Within LDA, Se [#55] is found to have a unit cell volume (4 atoms) of 85.51 Å³.
MoSBr [#216] was studied in GGA-PBE, where its volume of the conventional unit cell (Z = 16) equals 1021 Å³.
MgHg3Te4 [#215] was studied in PET-MAD-S 1.6+D3(BJ) (machine-learned potential), where its volume of the unit cell equals 275.5 Å³, its number of formula units Z equals 1 and its volume per atom equals 34.44 Å³.
Sr12MgGa6 [Im-3] was studied in r²SCAN, where its cell volume V equals 1487 Å³, its number of atoms in the cell equals 38 and its volume per atom equals 39.14 Å³.
Within PET-MAD-S 1.6+D3(BJ) (machine-learned potential), As2Se3 [P-3m1] is found to have a volume of the unit cell (5 atoms) of 115.8 Å³.
In3Ga2AlSb6 [#156] was studied in PET-OMat-S+D3(BJ) (machine-learned potential), where its cell volume V equals 383.7 Å³ and its number of formula units Z equals 1.
Ir5Ni3 [I-4m2] was studied in HSE, where its volume of the conventional unit cell (16 atoms) equals 205.1 Å³.
CaScCu2Ge2 [#164] was studied in LAK, where its unit cell volume equals 112.5 Å³ and its number of atoms in the cell equals 6.
SnGe2SSeTe [Cm] was studied in GGA-PBEsol, where its unit cell volume equals 578.7 Å³ and its number of atoms in the cell equals 24.
Within EAM (force field), Ta10AgAu [#12] is found to have a cell volume V (24 atoms) of 437.4 Å³.
Within r²SCAN, NbRh2 [Cmmm] is found to have a unit cell volume of 179.0 Å³ and a number of atoms in the cell of 12.
Zr2(PO2F2)2(PO3F)(PO4)F [P21/m] was studied in r²SCAN+rVV10, where its cell volume (Z = 2) equals 734.6 Å³.
HfPd9Bi2 [P4/mmm] was studied in r²SCAN, where its cell volume V (Z = 1) equals 201.4 Å³.
Within GFN1-xTB (tight binding), rocksalt AlAs is found to have a volume of the conventional unit cell (Z = 4) of 132.3 Å³ and a volume per atom of 16.53 Å³.
Within r²SCAN, La5Si4 [#92] is found to have a cell volume (36 atoms) of 1021 Å³ and a volume per atom of 28.35 Å³.
LaNi2Si2 [Fmmm] was studied in GGA-PBE, where its volume of the unit cell equals 331.1 Å³, its number of formula units Z equals 4 and its volume per atom equals 16.56 Å³.
MoPt2-type VPt2 was studied in r²SCAN, where its conventional cell volume (6 atoms) equals 87.90 Å³.
Within GGA-PBEsol, Ag4As4Se7S [#160] is found to have a volume of the unit cell (hexagonal axes) of 969.7 Å³ and a number of atoms in the cell of 48.
RuRh2CoAl4 [#12] was studied in PET-OMat-S (machine-learned potential), where its conventional cell volume (Z = 2) equals 208.7 Å³.
Within LDA, Hf6Pd16Ge7 [#225] is found to have a unit cell volume (Z = 4) of 1778 Å³.
Within GGA-PBEsol, Hf4RhPd [P4/mmm] is found to have a conventional cell volume of 111.0 Å³ and a number of formula units Z of 1.
Ag2ZnGeSe4 [#31] was studied in HSE, where its volume of the conventional unit cell (16 atoms) equals 402.0 Å³.
NaLiCuOF2 [P1] was studied in r²SCAN, where its volume of the unit cell equals 121.4 Å³ and its number of formula units Z equals 2.
Nb3MoO6 [#146] was studied in PET-OMat-S (machine-learned potential), where its unit cell volume (hexagonal axes) equals 356.1 Å³, its number of atoms in the cell equals 30 and its volume per atom equals 11.87 Å³.